1. Y2Ru3Ga [R-3m]: r²SCAN yttrium 4d density of states at the Fermi energy per eV per yttrium atom 0.41, ruthenium 4d density of states at the Fermi energy per eV per ruthenium atom 0.65, gallium 4s density of states at the Fermi energy per eV per gallium atom 0.051, gallium 4p density of states at the Fermi energy per eV per gallium atom 0.28
2. LaPdPt4 [F-43m]: r²SCAN lanthanum 5d density of states at the Fermi energy per eV per lanthanum atom 0.38, lanthanum 4f density of states at the Fermi energy per eV per lanthanum atom 0.024, palladium 4d density of states at the Fermi energy per eV per palladium atom 0.18, platinum 5d density of states at the Fermi energy per eV per platinum atom 0.34